Calculated properties

Within r2SCAN+rVV10, VO2(ClO2) (P21) is found to have a net spin moment of 0.00 μ_B/atom. Within DFT (r2SCAN), K4CaMo2S6 (C2) is found to have a net spin moment of 0.00 μ_B/atom.